First-principles data

Task: estimate the r2SCAN with HSE06 band edges result for monoclinic Al2Cu2S3Se [C2, #5].
Answer: p type limit above valence band -0.09 eV and n type limit below conduction band 1.33 eV

Task: estimate the PBEsol+SOC result for hexagonal Hf6NiSb2 [P-62m, #189].
Answer: plasma energy (a) 1.3 eV and plasma energy (c) 5.2 eV

Q: What does r²SCAN give for trigonal Ag2Al3Cu4Pt [P3m1, #156]?
A: The density of states within about 0.2 eV of the Fermi level is 0.336 states/eV per atom.

Task: estimate the r2SCAN+rVV10 result for orthorhombic Al3BaPd2 [Cmcm, #63].
Answer: formation energy -0.73 eV per atom

Task: estimate the r2SCAN+rVV10 result for monoclinic C4H6O6Zn [P2_1/c, #14] (remark: without LO-TO splitting).
Answer: highest zone-center phonon frequency 3208 cm⁻¹

Q: What does r2SCAN+rVV10 give for monoclinic Bi3Pt2Sb [P2_1, #4]?
A: The bulk modulus is 103 GPa.

Task: estimate the GW (G0W0@HSE06) result for tetragonal MgO2Zn [P4/mmm, #123] ((1+1) SL).
Answer: calculated band gap 4.33 eV
Experimentally, Mg0.5Zn0.5O (alloy) has a band gap of 4.5 eV (film, metastable solid solution).

Q: What does r²SCAN give for hexagonal AgCu2Mg3Y3 [P-62m, #189]?
A: The absorption of a small sphere in water (400 to 700 nm) is 24 μm²/μm³ and the absorption of a small sphere in water (700 to 1350 nm) is 5.9 μm²/μm³.

Task: estimate the r2SCAN+rVV10 result for tetragonal tin selenide (SnSe) [I4/m, #87] (T = 300 K).
Answer: lattice thermal conductivity within one 100 nm grain (a) 0.50 W/(m K), lattice thermal conductivity within one 100 nm grain (b) 0.50 W/(m K) and lattice thermal conductivity within one 100 nm grain (c) 2.0 W/(m K)

Q: What does CHGNet 0.3.0 (machine-learned potential) give for rhombohedral CoF6Na [R-3, #148] (at the lattice parameters of NaIrF6)?
A: The lowest optical phonon at the zone centre (negative if imaginary) is -56.29 cm⁻¹.

Task: estimate the r²SCAN result for the 121Sb Mössbauer spectrum of trigonal AgNiSb2 [P-3m1, #164].
Answer: isomer shift against InSb (Sb) -0.93 mm/s, quadrupole coupling (Sb) -2.60 mm/s, field gradient Vzz (Sb) 5.92 ×10²¹ V/m² and field gradient's asymmetry (Sb) 0.00

Q: What does BLYP give for trigonal sodium titanium disulfide (NaTiS2) [P-3m1, #164]?
A: The density of states within about 0.4 eV of the Fermi level is 0.590 states/eV per atom.

Q: What does r²SCAN give for β-NaFeO2-type magnesium silicon nitride?
A: The energy above hull is 0.0 meV/atom, the cohesive energy is 5.36 eV/atom and the density is 3.15 g/cm³.
Experimentally, it has a density of 3140 kg/m³ (ceramic, 300 K).

Task: estimate the r2SCAN+rVV10 result for monoclinic MnTe3Zr [P2_1/m, #11].
Answer: hole mass (at 13° from [10−1]) 0.73 m_e, hole mass (along b) 0.80 m_e and hole mass (at 13° from [101]) 1.9 m_e

Q: What does r²SCAN give for Sc4Ni3Au [R-3m]?
A: The mean Bader charge (Sc) is 1.53 e, the mean Bader charge (Ni) is -1.42 e and the mean Bader charge (Au) is -1.87 e.

Task: estimate the HSE result for silicon on the carbon site neighboring a carbon-site vacancy in 4H-silicon carbide (remark: Si_C–v_C(-2) can rearrange into a lower defect; Si_C–v_C can rearrange into a lower defect; shallow levels aren't counted).
Answer: lowest stable charge -2 e

Task: estimate the r2SCAN+rVV10 result for trigonal C6H18ClN3O7S [P31c, #159].
Answer: bulk over shear modulus 2.19, longitudinal sound speed 5.25 km/s, transverse sound speed 2.80 km/s, mean sound speed 3.12 km/s, Debye temperature 468 K and minimum lattice thermal conductivity 1.5 W/(m K)

Q: What does HSE give for monoclinic N9PS [P2_1/c, #14]?
A: The calculated least direct gap is 4.42 eV.

Q: What does r²SCAN give for orthorhombic Ir2Ni [Immm, #71]?
A: The resistivity at 300 K (a) is 9.6 μΩ cm, the resistivity at 300 K (b) is 10 μΩ cm and the resistivity at 300 K (c) is 13 μΩ cm.

Task: estimate the HSE result for orthorhombic CuS3SrTb [Cmcm, #63] (remark: 4f levels left out).
Answer: calculated least direct gap 2.42 eV

Q: What does r²SCAN give for a (001)-oriented orthorhombic TaVW surface [Imma, #74] (outermost layer Ta, subsurface 2 W and, on the other side, outermost layer 2 V, subsurface Ta)?
A: The mean surface energy is 3.32 J/m² and the mean tensile surface stress averaged over directions is 3.5 N/m.

Task: estimate the r²SCAN result for rhombohedral Al2Mo3W3 [R32, #155].
Answer: mean Bader basin volume (W) 19.2 Å³, mean Bader basin volume (Mo) 16.6 Å³ and mean Bader basin volume (Al) 7.3 Å³

Task: estimate the r²SCAN result for orthorhombic GaY [Cmcm, #63] (remark: metallic, and in good metals electrons carry most of the heat).
Answer: electronic thermal conductivity by Wiedemann Franz at 300 K (PBEsol) 15 W/(m K), bulk over shear modulus 1.46, longitudinal sound speed 5.00 km/s, transverse sound speed 2.99 km/s, mean sound speed 3.31 km/s, Debye temperature 342 K and minimum lattice thermal conductivity 0.74 W/(m K)

Task: estimate the r²SCAN result for monoclinic GaO5RuSr [C2/c, #15].
Answer: net magnetic moment 0.00 μB per atom

Q: What does GGA-PBEsol give for a (101)-oriented tetragonal Cu2LaZn4 surface [I4/mmm, #139] (8.0 Å thick layer)?
A: The density of states within about 0.2 eV of the Fermi level is 0.568 states/eV per atom.

Task: estimate the GGA-PBEsol result for monoclinic Ag3As2O8Sc [C2/m, #12] (under biaxial strain of +1.6% in the (100) plane).
Answer: energy relative to the unstrained cell 2.125 meV/atom and mean in-plane stress, positive in tension 1.802 GPa

Task: estimate the r2SCAN+rVV10 with HSE06 band edges result for P63/mmc WSe2(0001) on R-3c Ga2O3(0001).
Answer: valence offset (film less substrate) 2.14 eV and conduction offset (film less substrate) -1.08 eV

Task: estimate the HSE06+SOC result for diamond cubic Si [Fd-3m].
Answer: undoped carriers of each sign (600 K) 1.4e+15 per cm³ and undoped carriers of each sign (900 K) 1.1e+17 per cm³

Q: What does GGA-PBEsol give for tetragonal Br2Cl4K2S [I4/mmm, #139]?
A: The mean electron effective mass is 0.40 electron masses.

Q: What does r2SCAN with HSE06 band edges give for nitrogen substituting for oxygen in ilmenite-type magnesium titanate (in the growth limit that most favours this defect)?
A: The formation energy with Fermi level at valence band top (charge +3) is -3.24 eV, the formation energy with Fermi level at valence band top (charge +2) is -1.02 eV, the formation energy with Fermi level at valence band top (charge 0) is 2.66 eV and the formation energy with Fermi level at valence band top (charge -1) is 4.95 eV.

Task: estimate the r²SCAN result for tetragonal BaCaCoLa2 [P4/mmm, #123].
Answer: volume 36.7 Å³ per atom

Q: What does r2SCAN+D3(BJ)-ATM give for aluminum substituting for gallium (6-fold site) in monoclinic Cu2Ga9Y3 [C2/m, #12] (on 1 of 18 sublattice sites) (remark: doubtful: the cells may differ in a second way, such as a distortion that only some of them made, so their differences needn't come from the stated change)?
A: The density of states within about 0.4 eV of the Fermi level is 0.300 states/eV per atom.